Simulation summary

Crystal  Symmetry  Theory  Result
BaVN3  Cmcm  r2SCAN  magnitude of the V quadrupole coupling constant 3.37 MHz; highest ν_NQR(V) 0.668 MHz
shandite-type Co₃In₂S₂  -  r2SCAN  magnitude of the S quadrupole coupling constant 7.57 MHz; highest ν_NQR(S) 3.84 MHz
rhombohedral KZrS₂  R3̄m, #166  r2SCAN  magnitude of the Zr quadrupole coupling constant 7.82 MHz; highest ν_NQR(Zr) 2.35 MHz; principal EFG component Vzz at the S site -0.42 ×10²¹ V/m²; sulfur electric field gradient (EFG) asymmetry parameter 0.00; magnitude of the S quadrupole coupling constant 0.703 MHz; highest ν_NQR(S) 0.351 MHz
CsNaAsCl6  P312  r2SCAN+rVV10  magnitude of the Na quadrupole coupling constant 1.07 MHz; highest ν_NQR(Na) 0.537 MHz; principal EFG component Vzz at the As site -0.072 ×10²¹ V/m²; arsenic electric field gradient (EFG) asymmetry parameter 0.00; magnitude of the As quadrupole coupling constant 0.540 MHz; highest ν_NQR(As) 0.270 MHz
monoclinic NiPd₃Zn  C2/m, #12  r2SCAN  magnitude of the Zn quadrupole coupling constant 6.03 MHz; highest ν_NQR(Zn) 1.74 MHz
triclinic C₉H₁₄ClNO₄  P1̄, #2  r2SCAN+rVV10  magnitude of the Cl quadrupole coupling constant 0.569 MHz; highest ν_NQR(Cl) 0.307 MHz
monoclinic CrZn₂Al₈  C2/m, #12  r2SCAN  magnitude of the Zn quadrupole coupling constant 2.12 MHz; highest ν_NQR(Zn) 0.586 MHz
cubic strontium pyrotantalate  Fd3̄m, #227  r2SCAN  magnitude of the Ta quadrupole coupling constant 266 MHz; highest ν_NQR(Ta) 56.9 MHz
hexagonal HfZrCSe  P6₃mc, #186  r2SCAN  magnitude of the Zr quadrupole coupling constant 7.18 MHz; highest ν_NQR(Zr) 2.16 MHz; principal EFG component Vzz at the C site 0.28 ×10²¹ V/m²; carbon electric field gradient (EFG) asymmetry parameter 0.00; principal EFG component Vzz at the Se site 7.98 ×10²¹ V/m²; selenium electric field gradient (EFG) asymmetry parameter 0.00
Zr4MnIr3  I4/mmm  r2SCAN  magnitude of the Mn quadrupole coupling constant 2.05 MHz; highest ν_NQR(Mn) 0.615 MHz
monoclinic CuReCl₆  C2/m, #12  r2SCAN+rVV10  magnitude of the Re quadrupole coupling constant 481 MHz; highest ν_NQR(Re) 129 MHz
tetragonal Ca₂NiIr₃Sn₄  P4̄m2, #115  r2SCAN  magnitude of the Ni quadrupole coupling constant 10.5 MHz; highest ν_NQR(Ni) 5.26 MHz
LaNiB3O7  Cmme  r2SCAN+U  magnitude of the Ni quadrupole coupling constant 28.2 MHz; highest ν_NQR(Ni) 14.1 MHz
tetragonal Mn₆GaAl  P4/mmm, #123  r2SCAN  magnitude of the Al quadrupole coupling constant 3.58 MHz; highest ν_NQR(Al) 1.07 MHz
orthorhombic CsSc₂F₇  Cmmm, #65  r2SCAN  magnitude of the Sc quadrupole coupling constant 13.3 MHz; highest ν_NQR(Sc) 2.86 MHz
monoclinic C₁₀H₁₀Cl₄MnN₂  C2/c, #15  r2SCAN+rVV10  magnitude of the Mn quadrupole coupling constant 13.4 MHz; highest ν_NQR(Mn) 3.92 MHz
triclinic Cs₂CuFe₃F₁₂  P1̄, #2  r2SCAN+U  magnitude of the Cu quadrupole coupling constant 116 MHz; highest ν_NQR(Cu) 62.8 MHz
Cs4(SH)2Se  I4/mmm  r2SCAN+rVV10  magnitude of the S quadrupole coupling constant 29.8 MHz; highest ν_NQR(S) 14.9 MHz
trigonal Cs₃BaGe₂Br₉  P3̄m1, #164  r2SCAN+rVV10  magnitude of the Ge quadrupole coupling constant 0.448 MHz; highest ν_NQR(Ge) 0.075 MHz
cubic Rb₂ZnCoF₆  Fm3̄m, #225  r2SCAN+U  magnitude of the Zn quadrupole coupling constant 0.198 MHz; highest ν_NQR(Zn) 0.059 MHz; principal EFG component Vzz at the Co site 9.04 ×10²¹ V/m²; cobalt electric field gradient (EFG) asymmetry parameter 0.00; magnitude of the Co quadrupole coupling constant 91.9 MHz; highest ν_NQR(Co) 19.7 MHz
C12H7N3OS  Cc  r2SCAN+rVV10  magnitude of the S quadrupole coupling constant 37.7 MHz; highest ν_NQR(S) 20.8 MHz
rhombohedral NaAg₂MnBr₆  R3, #146  r2SCAN+U+rVV10  magnitude of the Mn quadrupole coupling constant 0.596 MHz; highest ν_NQR(Mn) 0.175 MHz
hexagonal La₃NiSn₃Ge₂  P6̄2m, #189  r2SCAN  magnitude of the Ge quadrupole coupling constant 73.7 MHz; highest ν_NQR(Ge) 12.3 MHz
rhombohedral MgGa₂TiO₆  R3, #146  r2SCAN  magnitude of the Ti quadrupole coupling constant 15.5 MHz; highest ν_NQR(Ti) 3.32 MHz
monoclinic MgMn₂Pd₃  P2/m, #10  r2SCAN  magnitude of the Mn quadrupole coupling constant 11.7 MHz; highest ν_NQR(Mn) 3.51 MHz
monoclinic Cs₂VBr₄F₂  C2/m, #12  r2SCAN+U+rVV10  magnitude of the V quadrupole coupling constant 1.90 MHz; highest ν_NQR(V) 0.407 MHz; principal EFG component Vzz at the Br site 26.7 ×10²¹ V/m²; bromine electric field gradient (EFG) asymmetry parameter 0.08; magnitude of the Br quadrupole coupling constant 200 MHz; highest ν_NQR(Br) 99.9 MHz
triclinic C₂₇H₂₉NO₆S  P1, #1  r2SCAN+rVV10  magnitude of the S quadrupole coupling constant 2.82 MHz; highest ν_NQR(S) 1.46 MHz
La2HgI6  P-31m  r2SCAN+rVV10  magnitude of the I quadrupole coupling constant 162 MHz; highest ν_NQR(I) 48.2 MHz
rhombohedral NaBa₃BiO₆  R3̄c, #167  r2SCAN  magnitude of the Ba quadrupole coupling constant 55.9 MHz; highest ν_NQR(Ba) 29.5 MHz; principal EFG component Vzz at the Bi site -1.07 ×10²¹ V/m²; bismuth electric field gradient (EFG) asymmetry parameter 0.00; magnitude of the Bi quadrupole coupling constant 10.9 MHz; highest ν_NQR(Bi) 1.82 MHz
CoBrF  C2/m  r2SCAN+U+rVV10  magnitude of the Br quadrupole coupling constant 40.3 MHz; highest ν_NQR(Br) 21.1 MHz; principal EFG component Vzz at the F site -5.58 ×10²¹ V/m²; fluorine electric field gradient (EFG) asymmetry parameter 0.28
monoclinic C₁₂H₉Cl₂CuN₃S  Cc, #9  r2SCAN+rVV10  magnitude of the S quadrupole coupling constant 47.6 MHz; highest ν_NQR(S) 26.5 MHz
monoclinic Ba₂MgIn₂As₄  C2/m, #12  r2SCAN+rVV10  magnitude of the Mg quadrupole coupling constant 13.9 MHz; highest ν_NQR(Mg) 4.18 MHz; principal EFG component Vzz at the In site 10.6 ×10²¹ V/m²; indium electric field gradient (EFG) asymmetry parameter 0.87; magnitude of the In quadrupole coupling constant 197 MHz; highest ν_NQR(In) 30.7 MHz